Compound & Space group & Case & Functional & Remark & Result \\
\hline
CaAs2O6 & P-31m & interstitial As, in the growth that favours it most & r²SCAN with HSE06 band edges & - & formation energy with Fermi level at valence band top (charge -1) 11.15 eV \\
CaSiN2 & Pbca & Ca vacancy, site 8c at 0.24 0.51 0.57 & r²SCAN with HSE06 band edges & - & emission width at 300 K (electron capture at charge -1) 0.63 eV \\
LiIrPt$_2$ & Cmmm, No. 65 & - & r2SCAN meta-GGA & - & nearest neighbours (Ir–Ir) 2.70 Å; nearest neighbours (Li–Li) 2.70 Å; nearest neighbours (Pt–Pt) 2.70 Å \\
amorphous Si-doped GeO$_2$ (13 cation % Si) & - & - & r²SCAN+rVV10 & a learned potential made the glass & density 3.403 g/cm³; Young's modulus 43.779 GPa; mean coordination of the cations 4.005; mean bond length 1.735 Å; formation energy -1.873 eV/atom \\
Ge$_2$ON$_2$ & Imm2, No. 44 & - & r2SCAN meta-GGA & - & highest polar longitudinal frequency 951 cm-1 \\
Sn2SbTe & I41/amd & - & r²SCAN+rVV10 & - & electrons per atom (filled shells, Sn 5s) 1.7; band centre from the Fermi level (filled shells, Sn 5s) -6.62 eV; electrons per atom (filled shells, Sn 5p) 2.2; electrons per atom (filled shells, Sb 5s) 1.6; band centre from the Fermi level (filled shells, Sb 5s) -9.24 eV; electrons per atom (filled shells, Sb 5p) 3.4 \\
InRuSbO$_6$ & P4$_2$nm, No. 102 & - & r2SCAN meta-GGA & - & mean electron mass 4.10 electron masses \\
ScNbFe4 & F-43m & - & r2SCAN meta-GGA & - & elastic constant (C11) 231 GPa; elastic constant (C12) 88.4 GPa; elastic constant (C44) 98.7 GPa \\
K$_3$PrTm$_2$Te$_6$ & C2/m, No. 12 & - & r²SCAN+rVV10 & - & energy of formation -1.64 eV per atom \\
Ca$_3$InP$_3$ & Pnma, No. 62 & vacant P site (VP), site 4c at 0.25 0.25 0.63 & r²SCAN with HSE06 band edges & further charges may be stable & unpaired electrons (charge +3) 0.00; unpaired electrons (charge +1) 0.00; unpaired electrons (charge 0) 1 \\
amorphous Si36B26Al24Ca14 oxynitride with 30% N & - & - & r2SCAN meta-GGA & a learned potential made the glass & static dielectric constant 7.433 \\
ScCrF$_6$ & Fm$\bar{3}$m, No. 225 & - & r²SCAN+U & - & electrons per atom (filled shells, Sc 3d) 1.0; band centre from the valence band top (filled shells, Sc 3d) -4.30 eV; electrons per atom (filled shells, Cr 3d) 3.8; band centre from the valence band top (filled shells, Cr 3d) -2.08 eV; electrons per atom (filled shells, F 2p) 5.6; band centre from the valence band top (filled shells, F 2p) -3.60 eV \\